DFT results

r2SCAN predicts that Ca5(AsO4)3F (calcium arsenate fluoride) (space group P-1, no. 2) has a field gradient Vzz (F) of -2.47 ×10²¹ V/m² and a field gradient's asymmetry (F) of 0.04.

r²SCAN+SOC predicts that BaMg2Si2 (space group I4/mmm, no. 139) (remark: The undoped crystal's own electrons and holes change the coefficient by 10 μV/K or more up to 10²¹ per cm³ at 300 K, up to 10²¹ at 600 K and up to 10²¹ at 900 K, and the second set's often at heavier doping and lower temperature too. Those values, of which some even have their sign reversed, hang on the overlap, and on giving electrons and holes the same relaxation time. r2SCAN can close a real gap. HSE06 gives these bands no gap) has a undoped Seebeck coefficient with scattering by density of states (300 K) of 9 μV/K, a undoped Seebeck coefficient with scattering by density of states (600 K) of 15 μV/K and a undoped Seebeck coefficient with scattering by density of states (900 K) of 18 μV/K.

r2SCAN predicts that Cs2HAsO4·2H2O (space group P2_1/c, no. 14) has a strongest infrared line of 2691 cm-1, a strongest infrared line's intensity of 2835 km/mol, a total infrared intensity of 14060 km/mol and a highest polar longitudinal frequency of 3425 cm-1.

r²SCAN+rVV10 gives TlIn4Cl5 (space group I4/m, no. 87) an energy above hull of 92 meV/atom, a cohesive energy of 2.92 eV/atom, a density of 4.41 g/cm³ and a formation energy with spin-orbit coupling of -0.942 eV/atom.